Y$_4$Ni$_3$MnO$_{12}$ (P-1)
functional: r2SCAN+U
unit cell volume: 214.6 Å³
number of atoms in the cell: 20

magnesium boron nitride (P6$_3$/mmc)
functional: PET-OMat-S (machine-learned potential)
unit cell volume (Z = 2): 177.3 Å³

alpha-PbO2-type stannic oxide
functional: CHGNet 0.3.0+D3(BJ) (machine-learned potential)
unit cell volume: 145.9 Å³
number of formula units Z: 4

PbHg6S7 (R3m)
functional: PBE
unit cell volume (hexagonal axes): 1184 Å³
number of formula units Z: 3
volume per atom: 28.20 Å³